Calculated properties

| crystal | space group | method | result | measured |
|---|---|---|---|---|
| orthorhombic SnCrZnS4 | Imma, #74 | r2SCAN | volume magnetization μ0M 0.23 T; spin polarization of the density of states at the Fermi level 26 % | - |
| Sr3CdRhO6 | R-3c | r2SCAN | volume magnetization μ0M 0.075 T | - |
| tetragonal Rh2La5Sb | I4/mcm, #140 | r2SCAN | volume magnetization μ0M 0.026 T; spin polarization of the density of states at the Fermi level -22 % | - |
| hexagonal MnP2O7 | P63/m, #176 | r2SCAN+U | volume magnetization μ0M 0.29 T | - |
| orthorhombic Am3AcN4 | Cmmm, #65 | r2SCAN | volume magnetization μ0M 1.56 T; spin polarization of the density of states at the Fermi level 100 % | - |
| orthorhombic PtNi3 | Cmmm, #65 | r2SCAN | volume magnetization μ0M 0.68 T; spin polarization of the density of states at the Fermi level -79 % | Ni0.75Pt0.25 (alloy): saturation moment per atom = 0.44 μB |
| triclinic PuHg2CsBr8 | P-1, #2 | r2SCAN+rVV10 | volume magnetization μ0M 0.14 T | - |
| monoclinic NpCe2Rb2S6 | C2/m, #12 | r2SCAN+rVV10 | volume magnetization μ0M 0.17 T | - |
| monoclinic VAgBaTe3 | P21/m, #11 | r2SCAN+rVV10 | volume magnetization μ0M 0.13 T; spin polarization of the density of states at the Fermi level 88 % | - |
| monoclinic MoAg3Br2Cl6 | C2/m, #12 | r2SCAN+U+rVV10 | volume magnetization μ0M 0.042 T; spin polarization of the density of states at the Fermi level 18 % | - |
| monoclinic Fe2La3C6 | P21/m, #11 | r2SCAN | volume magnetization μ0M 0.22 T; spin polarization of the density of states at the Fermi level -59 % | - |
| triclinic AmB2O4Cl | P-1, #2 | r2SCAN | volume magnetization μ0M 0.68 T | - |
| trigonal Fe8Ta3Mg | P3m1, #156 | r2SCAN | volume magnetization μ0M 1.11 T; spin polarization of the density of states at the Fermi level 19 % | - |
| Cs2LiAmBr6 | Fm-3m | r2SCAN+rVV10 | volume magnetization μ0M 0.21 T | - |
| Sc5Mg | P4/mmm | r2SCAN | volume magnetization μ0M 0.13 T; spin polarization of the density of states at the Fermi level 16 % | - |
| tetragonal FeBi2O6 | P42/mnm, #136 | r2SCAN+U | volume magnetization μ0M 0.44 T; spin polarization of the density of states at the Fermi level -57 % | - |
| Hf3RuAl3Si2 | P-62m | r2SCAN | volume magnetization μ0M 0.021 T; spin polarization of the density of states at the Fermi level -4 % | - |